Calculated properties

Ag2CO3 (disilver carbonate) (P21/m), at 12 GPa by GGA-PBEsol -> lowest optical phonon at the zone centre (negative if imaginary) 25.27 cm⁻¹, mean linear thermal expansion coefficient at 300 K 9.188 10⁻⁶/K, mean Grüneisen parameter at 300 K 1.273, heat capacity at constant pressure at 300 K 105.84 J/(mol K), entropy at 298.15 K 141.18 J/(mol K) [expt.: Ag2CO3 (P21/m) at ambient pressure: heat capacity 112.3 J/(mol K) (298 K), standard entropy 167.3 J/(mol K) (298 K)]
a-B–C (35 at.% B and 65 at.% C, ρ = 2.583 g/cm³) by r2SCAN+rVV10 (remark: a learned potential made the glass) -> vibrational entropy at 300 K 0.707 k_B per atom, zero-point energy 146 meV/atom
KHf2(PO4)3 (R-3c) by r²SCAN -> vibrational entropy (50 K) 36 J/(mol K), vibrational entropy (100 K) 106 J/(mol K), vibrational entropy (200 K) 238 J/(mol K), vibrational entropy (298 K) 346 J/(mol K), vibrational entropy (600 K) 589 J/(mol K), vibrational entropy (1000 K) 797 J/(mol K)
CuIn3Sb2Te2 (P-4m2) by r2SCAN+rVV10 -> isochoric heat capacity (50 K) 93.6 J/(mol K), isochoric heat capacity (100 K) 154.4 J/(mol K), isochoric heat capacity (200 K) 186.4 J/(mol K), isochoric heat capacity (298 K) 193.6 J/(mol K), isochoric heat capacity (600 K) 197.6 J/(mol K), isochoric heat capacity (1000 K) 199.2 J/(mol K)
NiAuIn4 (P4/mmm), (101) facet, 7.3 Å thick layer by PBEsol+DMFT -> electronic heat capacity coefficient γ 9.000 mJ/(mol K²)
Co2PtAl3 (Cmmm) by PBEsol+DMFT -> electronic heat capacity coefficient γ 7.482 mJ/(mol K²)
Mg3ZnSe4 (P-43m) by r2SCAN+rVV10 -> vibrational entropy (50 K) 34.4 J/(mol K), vibrational entropy (100 K) 94.4 J/(mol K), vibrational entropy (200 K) 194.4 J/(mol K), vibrational entropy (298 K) 265.6 J/(mol K), vibrational entropy (600 K) 399.2 J/(mol K), vibrational entropy (1000 K) 500.0 J/(mol K)
BiMnSe2 (R-3m) by r2SCAN+rVV10 -> energy above hull 123 meV/atom, cohesive energy 3.38 eV/atom, states at Fermi level 0.42 per eV per atom, unenhanced Sommerfeld coefficient 3.92 mJ/(mol K²), density 7.06 g/cm³, formation energy with spin-orbit coupling -0.519 eV/atom
Fe2Pd (Fd-3m) by r²SCAN -> energy above hull 73 meV/atom, cohesive energy 4.49 eV/atom, states at Fermi level 0.48 per eV per atom, unenhanced Sommerfeld coefficient 3.39 mJ/(mol K²), density 9.25 g/cm³
LiBeP (P4/nmm) by r²SCAN -> vibrational entropy (50 K) 1.2 J/(mol K), vibrational entropy (100 K) 8.4 J/(mol K), vibrational entropy (200 K) 32.1 J/(mol K), vibrational entropy (298 K) 53.4 J/(mol K), vibrational entropy (600 K) 99.9 J/(mol K), vibrational entropy (1000 K) 136.5 J/(mol K)
Pt3Ag2 (I4/mmm) by r²SCAN -> energy above hull 56 meV/atom, cohesive energy 4.57 eV/atom, states at Fermi level 0.97 per eV per atom, unenhanced Sommerfeld coefficient 11.40 mJ/(mol K²), density 16.66 g/cm³, formation energy with spin-orbit coupling -0.006 eV/atom
LiRa2RuO6 (Fm-3m) by r²SCAN -> energy above hull 1 meV/atom, cohesive energy 4.80 eV/atom, states at Fermi level 0.30 per eV per atom, unenhanced Sommerfeld coefficient 7.0 mJ/(mol K²), density 7.85 g/cm³, formation energy with spin-orbit coupling -2.020 eV/atom
Co2Ga2S5 (P63/mmc), on the lattice of Fe2Ga2S5 by PBEsol+DMFT -> electronic heat capacity coefficient γ 53.136 mJ/(mol K²)
SrCu3O4 (Pm-3n), element: Sr by harmonic phonons in HSE06 (with PBEsol+U's Born charges) -> ratio of the lowest phonon gap's upper edge to its lower (1 if there is no gap) by HSE06 1, zero-point energy by HSE06 56.9 meV per atom, vibrational entropy at 298 K by HSE06 166.4 J/(mol K), harmonic heat capacity at 298 K by HSE06 163.2 J/(mol K), mean frequency of Sr's vibrations by HSE06 191 cm⁻¹, mean force constant of Sr by HSE06 215 N/m
Ru2CuAl6 (C2/m), ordered variant in Immm by PBEsol+DMFT -> electronic heat capacity coefficient γ 11.745 mJ/(mol K²)
Ca2Ir4GeSi3 (P-4m2) by r²SCAN -> energy above hull 53 meV/atom, cohesive energy 5.96 eV/atom, states at Fermi level 0.43 per eV per atom, unenhanced Sommerfeld coefficient 10.1 mJ/(mol K²), density 9.83 g/cm³, formation energy with spin-orbit coupling -0.887 eV/atom
Ba5AgAu (P21/m) by r²SCAN -> energy above hull 32 meV/atom, cohesive energy 2.65 eV/atom, states at Fermi level 0.89 per eV per atom, unenhanced Sommerfeld coefficient 14.70 mJ/(mol K²), density 4.86 g/cm³, formation energy with spin-orbit coupling -0.294 eV/atom
InSn3I8 (R-3m) by r2SCAN+rVV10 -> energy above hull 34 meV/atom, cohesive energy 2.56 eV/atom, states at Fermi level 0.11 per eV per atom, unenhanced Sommerfeld coefficient 3.1 mJ/(mol K²), density 5.12 g/cm³, formation energy with spin-orbit coupling -0.487 eV/atom
scheelite-type strontium chromate(VI) (SrCrO4) by r²SCAN -> vibrational entropy (50 K) 11.4 J/(mol K), vibrational entropy (100 K) 39.6 J/(mol K), vibrational entropy (200 K) 91.2 J/(mol K), vibrational entropy (298 K) 132.0 J/(mol K), vibrational entropy (600 K) 219.0 J/(mol K), vibrational entropy (1000 K) 290.4 J/(mol K)
Mg3CrPt12 (P4/mmm) by r²SCAN -> energy above hull 0.0 meV/atom, cohesive energy 5.36 eV/atom, states at Fermi level 0.89 per eV per atom, unenhanced Sommerfeld coefficient 33.6 mJ/(mol K²), density 16.98 g/cm³, formation energy with spin-orbit coupling -0.529 eV/atom
Ba2CaSiO (C2/m) by GGA-PBEsol -> mean linear thermal expansion coefficient at 300 K 14.51 10⁻⁶/K, mean Grüneisen parameter at 300 K 1.295, heat capacity at constant pressure at 300 K 120.40 J/(mol K), entropy at 298.15 K 190.90 J/(mol K)
NiGa5 by r²SCAN -> volume change on forming from the elements -11.26 %, heat of formation -88.50 kJ/mol, energy above competing phases 14.52 kJ/mol
monoclinic zinc tungsten oxide (ZnWO4) by r2SCAN, harmonic -> ratio of the lowest phonon gap's upper edge to its lower (1 if there is no gap) by r2SCAN 1, zero-point energy by r2SCAN 70.3 meV per atom, vibrational entropy at 298 K by r2SCAN 117.0 J/(mol K) [expt.: standard entropy 129.7 J/(mol K) (monoclinic, 298 K)]
CoIr (P2/m) by r²SCAN -> energy above hull 52 meV/atom, cohesive energy 5.87 eV/atom, states at Fermi level 1.02 per eV per atom, unenhanced Sommerfeld coefficient 4.80 mJ/(mol K²), density 16.51 g/cm³, formation energy with spin-orbit coupling 0.045 eV/atom